First-principles data

Ti2S4Br3Cl (P1) by HSE06+D3(BJ) → unit cell volume 222.5 Å³, number of formula units Z 1, volume per atom 22.25 Å³
K$_3$NaHf$_2$O$_6$ (C2/m) by DFT (r2SCAN) → unit cell volume 344.4 Å³, number of atoms in the cell 24
InHfZn (I4mm) by DFT (LDA) → unit cell volume (Z = 2) 109.1 Å³
AgAlS2 (R-3m) by r2SCAN+rVV10 → unit cell volume (hexagonal axes, Z = 3) 206.2 Å³
LaIr2GaSi (P4/nmm) by DFT (r2SCAN) → unit cell volume (Z = 2) 181.2 Å³
Hf$_4$ZrN$_5$ (I4/mmm) by DFT-PBEsol → unit cell volume 229.0 Å³, number of atoms in the cell 20
barium hexafluorotitanate (R$\bar{3}$m) by TM → unit cell volume (hexagonal axes) 337.2 Å³, number of formula units Z 3, volume per atom 14.05 Å³
Zn4S2SeTe (R3m) by DFT-PBEsol → unit cell volume (hexagonal axes) 434.6 Å³, number of formula units Z 3, volume per atom 18.11 Å³